Calculated properties

compound; symmetry; theory; spin magnetisation [T]
YNi11Si; C2/m, no. 12; r2SCAN + spin-orbit coupling; 0.39